First-principles data

We ran r2SCAN with HSE06 band edges on a missing Rh atom (V_Rh) in RhS3Sb (space group Pnma, #62) (remark: further charges may be stable) and found that its unpaired electrons (charge +1) is 0.00, its unpaired electrons (charge 0) is 1, its unpaired electrons (charge -1) is 0.00 and its unpaired electrons (charge -3) is 0.00.
We ran r2SCAN with HSE06 band edges on N at the O position (N_O) in Aurivillius-phase Bi2O9SrTa2 (space group Cmc2_1, #36) (at (0.16, 0.32, 0.48) on the 8b Wyckoff position) (remark: further charges may be stable) and found that its unpaired electrons (charge +3) is 2 and its unpaired electrons (charge -1) is 0.00.
We ran r2SCAN with HSE06 band edges on N at the S position (N_S) in chalcopyrite BCuS2 (remark: further charges may be stable) and found that its unpaired electrons (charge 0) is 1 and its unpaired electrons (charge -1) is 0.00.
We ran r2SCAN with HSE06 band edges on an O self-interstitial (O_i) in O12Sc6Te (space group R-3, #148) and found that its unpaired electrons (charge +2) is 0.00, its unpaired electrons (charge +1) is 1, its unpaired electrons (charge 0) is 0.00 and its unpaired electrons (charge -2) is 0.00.
When interstitial P in Sr3ScP3 (space group P21/c) is calculated with r2SCAN+rVV10 with HSE06 band edges (remark: further charges may be stable), the unpaired electrons (charge +4) is 1, the unpaired electrons (charge +3) is 0.00, the unpaired electrons (charge +1) is 0.00 and the unpaired electrons (charge -1) is 0.00.
We ran r2SCAN with HSE06 band edges on a missing Te atom (V_Te) in Ag2Ga2S3Te (space group C2, #5) and found that its unpaired electrons (charge +2) is 0.00, its unpaired electrons (charge 0) is 0.00, its unpaired electrons (charge -1) is 1 and its unpaired electrons (charge -2) is 0.00.
We ran r2SCAN+rVV10 with HSE06 band edges on Se vacancy in GeSeS (space group P21/c) and found that its unpaired electrons (charge +2) is 0.00, its unpaired electrons (charge 0) is 0.00, its unpaired electrons (charge -1) is 1 and its unpaired electrons (charge -2) is 0.00.
When a Cl antisite on the As site (Cl_As) in AsCa3Cl3 (space group Pm-3m, #221) is calculated with r2SCAN+rVV10 with HSE06 band edges (remark: further charges may be stable), the unpaired electrons (charge +2) is 0.00, the unpaired electrons (charge +1) is 1 and the unpaired electrons (charge 0) is 2.